DFT results

We ran DFT (r2SCAN) on AgSrBa (Pbca, orthorhombic) and found that its shortest Sr–Ag bond length is 3.29 Å and its shortest Ba–Ag bond length is 3.46 Å.